Computed values

HSE run on CaNbO3 (space group Pnma) finished: theoretical band gap = 0.0 eV
OFR2 run on PdPt2Bi2 (space group R-3m), +2% equibiaxial strain in (0001), other strain components zero finished: theoretical band gap = 0.0 eV
r²SCAN run on Cd5Zn (space group P-6m2), at the lattice parameters of Mg5Zn finished: theoretical band gap = 0.0 eV
HSE run on Cs3MnI5 (space group I4/mcm) finished: theoretical band gap = 4.2 eV
HSE run on ZnSiF6 (space group R-3) finished: theoretical band gap = 8.6 eV
r²SCAN run on V4Rh5Cu (space group P4/mmm) finished: theoretical band gap = 0.0 eV
TPSSh run on BaSrBiBr (space group R-3m) finished: theoretical band gap = 2.3 eV
HSE run on Mn2AsP (space group P-6m2) finished: theoretical band gap = 0.0 eV
r²SCAN run on Mg4Ag (space group I4/m) finished: theoretical band gap = 0.0 eV
HSE run on Tl3MnCr2S6 (space group C2/m) finished: theoretical band gap = 0.0 eV
BLYP run on alpha-SnS (space group Pnma) finished: theoretical band gap = 1.6 eV [measured: band gap 1.1 eV]
HISS run on ε-Co3N (remark: doubtful: the cell isn't fully relaxed) finished: theoretical band gap = 0.0 eV
HSE run on C4H4BaO6 (space group P2_1/c) finished: theoretical band gap = 6.4 eV
r²SCAN run on Tl2ThTe3 (space group C2/m) finished: theoretical band gap = 1.7 eV
WC run on Cd2BiPS6 (space group Cmc21) finished: theoretical band gap = 1.1 eV
r²SCAN run on BiAlO3 (space group Pmc2_1) finished: theoretical band gap = 3.0 eV
HSE run on V2Ti2O7 (space group Fd-3m) finished: theoretical band gap = 2.7 eV
HSE run on NbVPt4 (space group Pmmm) finished: theoretical band gap = 0.0 eV
HSE06+D3(BJ) run on Si3GeS4 (space group Cm) finished: theoretical band gap = 0.6 eV
r²SCAN run on V3Mo2 (space group R-3m), -0.75% uniaxial strain along [0001] finished: theoretical band gap = 0.0 eV
WC run on Sc2S (space group P6_3/mmc) finished: theoretical band gap = 0.0 eV
HSE run on C4H14N16O2 (space group P-1) finished: theoretical band gap = 4.5 eV
HSE run on SrPd3Si2 (space group Imma) finished: theoretical band gap = 0.0 eV
HSE run on SnHfS2Se2 (space group P3m1), at the lattice parameters of SnPtS2Se2 finished: theoretical band gap = 1.2 eV